Simulation summary

With Boltzmann equation in r²SCAN+U, we obtain for K3Na3Ni4O8 in P1 (temperature: 300) a mean phonon Γ/ω at room temperature (r2SCAN+U BTE) of 5.00 % and a coherence fraction κ_C/κ_L at room temperature (r2SCAN+U, BTE) of 33.78 %.